Task: estimate the r2SCAN+rVV10 result for BaGe2As2 (space group P4_2mc, #105).
Answer: phonon entropy Sph(50 K) 28.5 J/(mol K), phonon entropy Sph(100 K) 75.0 J/(mol K), phonon entropy Sph(200 K) 144.5 J/(mol K), phonon entropy Sph(298 K) 190.5 J/(mol K), phonon entropy Sph(600 K) 275.5 J/(mol K) and phonon entropy Sph(1000 K) 338.5 J/(mol K)